Calculated properties

Crystal & Symmetry & Theory & Remark & Result \\
\hline
NpS2 & P4/nmm & r²SCAN & - & volume of the conventional unit cell (Z = 2) 124.6 Å³ \\
rock-salt SnSe & Fm-3m & LDA & - & volume of the conventional unit cell 204.9 Å³; number of formula units Z 4 \\
TiCu3Te4 & P-43m & r2SCAN+rVV10 & - & volume of the conventional unit cell (Z = 1) 201.4 Å³ \\
V2CuO6 & P-1 & r²SCAN & - & volume of the conventional unit cell 110.4 Å³; number of atoms in the cell 9 \\
InLa7 & Fm-3m & HISS & - & volume of the conventional unit cell (Z = 4) 1163 Å³ \\
MnNbS2 & R3m & r2SCAN+rVV10 & - & volume of the conventional unit cell (hexagonal axes) 189.5 Å³; number of atoms in the cell 12 \\
Ga5NAs3Sb & R3m & BEEF-vdW & - & volume of the conventional unit cell (hexagonal axes, 30 atoms) 687.7 Å³; volume per atom 22.92 Å³ \\
Co4FeZr & F-43m & PBEsol & - & volume of the conventional unit cell 293.7 Å³; number of formula units Z 4 \\
monoclinic TaBiBa2O6 & - & CHGNet 0.3.0 (machine-learned potential) & - & volume of the conventional unit cell (Z = 2) 325.7 Å³ \\
Al7YN8 & Cm & r²SCAN & - & volume of the conventional unit cell (Z = 2) 361.0 Å³; volume per atom 11.28 Å³ \\
Ga4La2Sr & Immm & r²SCAN & - & volume of the conventional unit cell 378.0 Å³; number of atoms in the cell 14 \\
Cu2MoTi3 & P4/mmm & EAM (force field) & doubtful: it relaxed to a cell whose proportions differ from the given one's by over 8% & volume of the conventional unit cell (6 atoms) 92.49 Å³ \\
Mn2CoZn & F-43m & MACE-MPA-0 (machine-learned potential) & not the ground state & volume of the conventional unit cell (Z = 4) 194.0 Å³; volume per atom 12.13 Å³ \\
tetragonal SnSrO3 & I4/mcm & HSE06 & - & volume of the conventional unit cell (Z = 4) 263.6 Å³; volume per atom 13.18 Å³ \\
PbSnK4Se2Te2 & Pm & r²SCAN & - & volume of the conventional unit cell 404.5 Å³; number of atoms in the cell 10 \\
ZnCaSi & Pnma & r²SCAN & - & volume of the conventional unit cell (12 atoms) 236.3 Å³ \\